First-principles data

At the r2SCAN meta-GGA level, orthorhombic YB (Pnma) (remark: metallic, and in good metals electrons carry most of the heat) shows a bulk-to-shear modulus ratio of 1.64, a longitudinal sound velocity v_L of 5.82 km/s, a shear sound velocity of 3.38 km/s, a mean acoustic wave velocity of 3.75 km/s, a Debye temperature of 424 K and a minimum lattice contribution to the thermal conductivity of 1.0 W/m·K.

According to r2SCAN meta-GGA, orthorhombic Sc₃CrC₄ (Immm) (remark: metallic, and in good metals electrons carry most of the heat) has a bulk-to-shear modulus ratio of 1.29, a longitudinal sound velocity v_L of 9.14 km/s, a shear sound velocity of 5.64 km/s, a mean acoustic wave velocity of 6.23 km/s, a Debye temperature of 820 K and a minimum lattice contribution to the thermal conductivity of 2.2 W/m·K.

According to r2SCAN meta-GGA, hexagonal ScAgZn₄ (P6/mmm) (remark: metallic, and in good metals electrons carry most of the heat) has a bulk-to-shear modulus ratio of 2.16, a longitudinal sound velocity v_L of 4.55 km/s, a shear sound velocity of 2.43 km/s, a mean acoustic wave velocity of 2.72 km/s, a Debye temperature of 321 K and a minimum lattice contribution to the thermal conductivity of 0.82 W/m·K.

According to r2SCAN meta-GGA, Cu2MgO3 (Pmmn) has a bulk-to-shear modulus ratio of 1.69, a longitudinal sound velocity v_L of 6.01 km/s, a shear sound velocity of 3.46 km/s, a mean acoustic wave velocity of 3.84 km/s, a Debye temperature of 531 K and a minimum lattice contribution to the thermal conductivity of 1.6 W/m·K.

According to r2SCAN meta-GGA, Ca2ScAlSe5 (Cmc21) has a bulk-to-shear modulus ratio of 1.80, a longitudinal sound velocity v_L of 4.32 km/s, a shear sound velocity of 2.44 km/s, a mean acoustic wave velocity of 2.71 km/s, a Debye temperature of 279 K and a minimum lattice contribution to the thermal conductivity of 0.61 W/m·K.

At the r2SCAN+rVV10 level, triclinic C₂₄H₂₂Br₆N₄O₂Pt (P1̄) shows a bulk-to-shear modulus ratio of 2.62, a longitudinal sound velocity v_L of 2.97 km/s, a shear sound velocity of 1.50 km/s, a mean acoustic wave velocity of 1.68 km/s, a Debye temperature of 222 K and a minimum lattice contribution to the thermal conductivity of 0.65 W/m·K.

At the r2SCAN+rVV10 level, orthorhombic C₆H₄CrErNO₆ (P2₁2₁2₁) shows a bulk-to-shear modulus ratio of 2.32, a longitudinal sound velocity v_L of 4.99 km/s, a shear sound velocity of 2.61 km/s, a mean acoustic wave velocity of 2.92 km/s, a Debye temperature of 388 K and a minimum lattice contribution to the thermal conductivity of 1.1 W/m·K.

According to r2SCAN+rVV10, Sr2CaAlO (P4/mmm) (remark: metallic, and in good metals electrons carry most of the heat) has a bulk-to-shear modulus ratio of 1.49, a longitudinal sound velocity v_L of 5.15 km/s, a shear sound velocity of 3.06 km/s, a mean acoustic wave velocity of 3.39 km/s, a Debye temperature of 342 K and a minimum lattice contribution to the thermal conductivity of 0.72 W/m·K.

At the r2SCAN meta-GGA level, tetragonal CoPd₃Zn₄ (P4/mmm) (remark: metallic, and in good metals electrons carry most of the heat) shows a bulk-to-shear modulus ratio of 3.02, a longitudinal sound velocity v_L of 4.78 km/s, a shear sound velocity of 2.29 km/s, a mean acoustic wave velocity of 2.57 km/s, a Debye temperature of 321 K and a minimum lattice contribution to the thermal conductivity of 0.92 W/m·K.

According to r2SCAN meta-GGA, monoclinic RhSnS (P2₁/c) has a bulk-to-shear modulus ratio of 1.71, a longitudinal sound velocity v_L of 5.46 km/s, a shear sound velocity of 3.13 km/s, a mean acoustic wave velocity of 3.48 km/s, a Debye temperature of 390 K and a minimum lattice contribution to the thermal conductivity of 0.92 W/m·K.

According to r2SCAN meta-GGA, tetragonal Zr₂MoCu (P4/mmm) (remark: metallic, and in good metals electrons carry most of the heat) has a bulk-to-shear modulus ratio of 3.34, a longitudinal sound velocity v_L of 4.84 km/s, a shear sound velocity of 2.24 km/s, a mean acoustic wave velocity of 2.52 km/s, a Debye temperature of 286 K and a minimum lattice contribution to the thermal conductivity of 0.75 W/m·K.

According to r2SCAN meta-GGA, monoclinic CaMn₃N₃ (P2₁/m) (remark: metallic, and in good metals electrons carry most of the heat) has a bulk-to-shear modulus ratio of 1.35, a longitudinal sound velocity v_L of 6.34 km/s, a shear sound velocity of 3.87 km/s, a mean acoustic wave velocity of 4.27 km/s, a Debye temperature of 563 K and a minimum lattice contribution to the thermal conductivity of 1.5 W/m·K.

At the r2SCAN meta-GGA level, orthorhombic MnFeB (Cmcm) (remark: metallic, and in good metals electrons carry most of the heat) shows a bulk-to-shear modulus ratio of 1.54, a longitudinal sound velocity v_L of 7.25 km/s, a shear sound velocity of 4.28 km/s, a mean acoustic wave velocity of 4.74 km/s, a Debye temperature of 667 K and a minimum lattice contribution to the thermal conductivity of 2.0 W/m·K.

According to r2SCAN meta-GGA, hexagonal SrGaPO (P6₃mc) has a bulk-to-shear modulus ratio of 1.73, a longitudinal sound velocity v_L of 5.46 km/s, a shear sound velocity of 3.12 km/s, a mean acoustic wave velocity of 3.47 km/s, a Debye temperature of 383 K and a minimum lattice contribution to the thermal conductivity of 0.90 W/m·K.

According to r2SCAN meta-GGA, orthorhombic Ru₆Al₅Si (Cmmm) (remark: metallic, and in good metals electrons carry most of the heat) has a bulk-to-shear modulus ratio of 1.87, a longitudinal sound velocity v_L of 6.98 km/s, a shear sound velocity of 3.90 km/s, a mean acoustic wave velocity of 4.34 km/s, a Debye temperature of 549 K and a minimum lattice contribution to the thermal conductivity of 1.5 W/m·K.

At the r2SCAN meta-GGA level, tetragonal CaRh₂PdB (P4/mmm) (remark: metallic, and in good metals electrons carry most of the heat) shows a bulk-to-shear modulus ratio of 2.30, a longitudinal sound velocity v_L of 5.52 km/s, a shear sound velocity of 2.90 km/s, a mean acoustic wave velocity of 3.24 km/s, a Debye temperature of 393 K and a minimum lattice contribution to the thermal conductivity of 1.0 W/m·K.